Simulation summary

TaPd (110) (space group P4/nmm), d_slab = 11.6 Å
functional: DFT-HSE06
remark: doubtful: it includes the strain energy of another functional's geometry
surface energy per unit area: 2.36 J m-2